Q: What does BEEF-vdW give for a neutral vacancy on the selenium sublattice (site 1 of 2) in orthorhombic Sc₅AsSe₄ (space group Immm) (30-atom supercell)?
A: The density of states within about 0.4 eV of the Fermi level is 0.608 states/eV per atom.

Q: What does HSE06 give for Mo3AlCN (space group P-3m1) (on the lattice of Ti3AlCN)?
A: The density of states within about 0.4 eV of the Fermi level is 0.612 states/eV per atom.

Task: estimate the r2SCAN+SOC result for RhAuCd2In2 (space group P4mm) (1 + 1 superlattice).
Answer: density of states within about 0.4 eV of the Fermi level 0.467 states/eV per atom

Task: estimate the HSE06 result for manganese incorporated on the niobium sublattice in cubic NbO (space group Pm3̄m) (sublattice concentration 1/12).
Answer: density of states within about 0.4 eV of the Fermi level 0.240 states/eV per atom, spin polarisation near the Fermi level 12.16 %, net spin moment of the cell 3.671 μB and largest spin moment on one atom 3.983 μB

Task: estimate the MS1 result for trigonal AlIn₅As₆ (space group P3̄1m).
Answer: density of states within about 0.4 eV of the Fermi level 0.406 states/eV per atom and energy of mixing from AlAs and InAs in the P63/mmc structure 22.17 meV/atom

Q: What does rVV10 give for orthorhombic Cu₂VTe₂S₂ (space group Cmm2)?
A: The density of states within about 0.4 eV of the Fermi level is 0.519 states/eV per atom, the shear modulus (Hill average) is 12.61 GPa, the Young's modulus (Hill average) is 32.64 GPa, the highest zone-centre vibration of the computed cell is 459.7 cm⁻¹, the energy of mixing from Cu2VS4 and Cu2VTe4 in the P-42m structure is -26.36 meV/atom and the Poisson's ratio (Hill average) is 0.295.

Q: What does HISS give for monoclinic Sr₂Pt₂Ga (space group C2/m)?
A: The density of states within about 0.4 eV of the Fermi level is 0.341 states/eV per atom.

Q: What does PBEsol give for tetragonal CaRuRhC₂ (space group I4̄m2)?
A: The density of states within about 0.4 eV of the Fermi level is 0.347 states/eV per atom.

Task: estimate the r2SCAN+rVV10 result for D1a WNi₄.
Answer: density of states within about 0.4 eV of the Fermi level 0.955 states/eV per atom

Q: What does LDA give for a neutral vacancy on the tin sublattice in tetragonal Ru₂InSn (space group P4/mmm) (32-atom supercell)?
A: The density of states within about 0.4 eV of the Fermi level is 0.952 states/eV per atom.

Task: estimate the AM05+U result for cubic Sc₂Nb₂O₇ (space group Fd3̄m).
Answer: density of states within about 0.4 eV of the Fermi level 0.378 states/eV per atom

Task: estimate the LDA result for trigonal Pt₃Ni₄Ge₄ (space group P3m1).
Answer: density of states within about 0.4 eV of the Fermi level 0.470 states/eV per atom

Q: What does rVV10 give for monoclinic MoReS₂Te₂ (space group Cm)?
A: The density of states within about 0.4 eV of the Fermi level is 0.303 states/eV per atom.

Task: estimate the HSE12 result for tetragonal La₂Rh₄NiPdB₂ (space group I4/mmm).
Answer: density of states within about 0.4 eV of the Fermi level 0.141 states/eV per atom, shear modulus (Hill average) 62.89 GPa, Young's modulus (Hill average) 168.3 GPa, highest zone-centre vibration of the computed cell 583.7 cm⁻¹, energy of mixing from LaRh2NiB and LaRh2PdB in the P4/mmm structure -0.626 meV/atom and Poisson's ratio (Hill average) 0.338

Q: What does r2SCAN give for tetragonal YRuIn₅ (space group P4/mmm)?
A: The density of states within about 0.4 eV of the Fermi level is 0.395 states/eV per atom.

Task: estimate the optB88-vdW result for tetragonal Hf₆CuAuAl₄ (space group I4/mmm).
Answer: density of states within about 0.4 eV of the Fermi level 0.704 states/eV per atom

Task: estimate the r2SCAN+SOC result for ReWSe4 (space group P-3m1) (remark: doubtful: a missing or small moment may come from starting with too little spin, or none).
Answer: density of states within about 0.4 eV of the Fermi level 0.462 states/eV per atom

Q: What does rev-vdW-DF2 give for V3S2Te4 (space group P3m1) (spins alternating (11-20) planes)?
A: The density of states within about 0.4 eV of the Fermi level is 0.935 states/eV per atom, the largest spin moment on one atom is 0.304 μB and the energy relative to the ferromagnetic start is 20.42 meV per V atom.

Task: estimate the r2SCAN+rVV10 result for a neutral selenium self-interstitial in trigonal TaW₃Se₅Te₃ (space group P3m1) (48-atom supercell) (remark: doubtful: the cells may differ in a second way, such as a distortion that only some of them made, so their differences needn't come from the stated change).
Answer: density of states within about 0.4 eV of the Fermi level 0.350 states/eV per atom

Q: What does SCAN+rVV10 give for HfZrTiTe6 (space group R3)?
A: The density of states within about 0.4 eV of the Fermi level is 0.387 states/eV per atom.

Task: estimate the r2SCAN result for neutral tellurium on the sulfur site (site 3 of 3) in orthorhombic Mo₃ReS₆Te₂ (space group Pmm2) (24-atom supercell).
Answer: density of states within about 0.4 eV of the Fermi level 0.224 states/eV per atom

Q: What does r2SCAN give for TiFeCoSi (space group I-4m2)?
A: The density of states within about 0.4 eV of the Fermi level is 0.419 states/eV per atom, the spin polarisation near the Fermi level is 88.21 % and the largest spin moment on one atom is 0.758 μB.

Q: What does r2SCAN give for cubic Mg₄Ag₃PtSb₄ (space group P4̄3m)?
A: The density of states within about 0.4 eV of the Fermi level is 0.208 states/eV per atom and the highest zone-centre vibration of the computed cell is 240.2 cm⁻¹.

Q: What does HSE06 give for NbAg4 (space group C2/m)?
A: The density of states within about 0.4 eV of the Fermi level is 0.600 states/eV per atom.